Calculated properties

When ordered Mg0.5Zn0.5Ga2 (Pmmm) is calculated with r2SCAN meta-GGA, the field gradient Vzz (Mg) is 0.42 ×10²¹ V/m², the field gradient's asymmetry (Mg) is 0.34, the quadrupole coupling size (Mg) is 2.00 MHz, the highest NQR line (Mg) is 0.588 MHz, the field gradient Vzz (Zn) is -2.24 ×10²¹ V/m² and the field gradient's asymmetry (Zn) is 0.74.
When SrPtZn4 (P-6m2) is calculated with r2SCAN meta-GGA, the field gradient Vzz (Sr) is 8.12 ×10²¹ V/m², the field gradient's asymmetry (Sr) is 0.00, the quadrupole coupling size (Sr) is 59.9 MHz and the highest NQR line (Sr) is 9.98 MHz.
We ran r2SCAN meta-GGA on SrRhGa2 (R-3m) and found that its field gradient Vzz (Ga) is 11.3 ×10²¹ V/m², its field gradient's asymmetry (Ga) is 0.00, its quadrupole coupling size (Ga) is 46.6 MHz and its highest NQR line (Ga) is 23.3 MHz.
When CoAsTe (Pbca) is calculated with r2SCAN meta-GGA, the field gradient Vzz (Co) is -2.69 ×10²¹ V/m², the field gradient's asymmetry (Co) is 0.34, the quadrupole coupling size (Co) is 27.3 MHz, the highest NQR line (Co) is 5.78 MHz, the field gradient Vzz (As) is 20.5 ×10²¹ V/m² and the field gradient's asymmetry (As) is 0.09.
We ran r2SCAN+rVV10 on AgBSe2 (C2/m) and found that its field gradient Vzz (Ag) is -16.0 ×10²¹ V/m², its field gradient's asymmetry (Ag) is 0.32, its field gradient Vzz (B) is 2.46 ×10²¹ V/m², its field gradient's asymmetry (B) is 0.12, its quadrupole coupling size (B) is 2.42 MHz and its highest NQR line (B) is 1.21 MHz.
We ran r2SCAN meta-GGA on WNi5Pt6 (Immm) and found that its field gradient Vzz (W) is -2.53 ×10²¹ V/m².
We ran r2SCAN meta-GGA on YCo2Si2 (I4/mmm) and found that its field gradient Vzz (Y) is -2.30 ×10²¹ V/m², its field gradient's asymmetry (Y) is 0.00, its field gradient Vzz (Co) is -3.83 ×10²¹ V/m², its field gradient's asymmetry (Co) is 0.00, its quadrupole coupling size (Co) is 38.9 MHz and its highest NQR line (Co) is 8.34 MHz.
When Ca3Rh4P4 (I-43m) is calculated with r2SCAN meta-GGA, the field gradient Vzz (P) is -4.62 ×10²¹ V/m² and the field gradient's asymmetry (P) is 0.00.
We ran r2SCAN+rVV10 on InPS4 (P2_1/c) and found that its field gradient Vzz (In) is 11.8 ×10²¹ V/m², its field gradient's asymmetry (In) is 0.35, its quadrupole coupling size (In) is 221 MHz, its highest NQR line (In) is 36.5 MHz, its field gradient Vzz (P) is 0.64 ×10²¹ V/m² and its field gradient's asymmetry (P) is 0.21.
When La6MnBi2 (P-62m) is calculated with r2SCAN+rVV10, the field gradient Vzz (Mn) is 0.76 ×10²¹ V/m², the field gradient's asymmetry (Mn) is 0.00, the quadrupole coupling size (Mn) is 6.09 MHz, the highest NQR line (Mn) is 1.83 MHz, the field gradient Vzz (Bi) is 3.39 ×10²¹ V/m² and the field gradient's asymmetry (Bi) is 0.00.
When La5Sn2Bi (I4/mcm) is calculated with r2SCAN meta-GGA, the field gradient Vzz (Sn) is 11.3 ×10²¹ V/m², the field gradient's asymmetry (Sn) is 0.91, the field gradient Vzz (Bi) is 0.18 ×10²¹ V/m², the field gradient's asymmetry (Bi) is 0.00, the quadrupole coupling size (Bi) is 1.80 MHz and the highest NQR line (Bi) is 0.299 MHz.
When SrBi (P4/mmm) is calculated with r2SCAN+rVV10, the field gradient Vzz (Sr) is 4.13 ×10²¹ V/m², the field gradient's asymmetry (Sr) is 0.00, the quadrupole coupling size (Sr) is 30.5 MHz, the highest NQR line (Sr) is 5.08 MHz, the field gradient Vzz (Bi) is 77.0 ×10²¹ V/m² and the field gradient's asymmetry (Bi) is 0.00.